{"compound": "tetragonal BiHF2", "space_group": "P4/mmm", "method": "DFT (PBEsol)", "volume of the unit cell [Å³]": 87.67, "number of formula units Z": 1}
{"compound": "TaNbV2O10", "space_group": "Pm", "method": "DFT (PBE)", "conventional cell volume [Å³]": 187.0, "number of formula units Z": 1}